First-principles data

r2SCAN meta-GGA gives GaPbBi2 in No. 225 a volumetric mass density of 10.02 g/cc, an average nearest-neighbour interatomic distance of 3.344 Å, a unit-cell edge length a of 7.723 Å and a mean bond length between the Pb site and its 8 nearest neighbours of 3.344 Å.
Experimentally, ScP3O9 (I-43d) has a density of 2.53 g/cm³ (calculated from X-ray cell). r2SCAN meta-GGA gives ScP3O9 in Cc a volumetric mass density of 2.70 g/cc, an energy relative to the most stable decomposition products of 8 meV per atom and an E_coh of 5.74 eV/atom.
r2SCAN meta-GGA gives RaSn2 in No. 164 a volumetric mass density of 6.74 g/cc, an energy relative to the most stable decomposition products of -57 meV per atom, an E_coh of 3.28 eV/atom and a Fermi-level density of states of 0.03 per eV per atom.
rev-vdW-DF2 predicts that RhSeSO8 in No. 8 has a volumetric mass density of 3.765 g/cc, an average nearest-neighbour interatomic distance of 1.626 Å, a unit-cell edge length a of 9.004 Å, a length of lattice vector b of 7.226 Å, a lattice constant c of 4.696 Å and a conventional unit-cell parameter β of 99.20 degrees.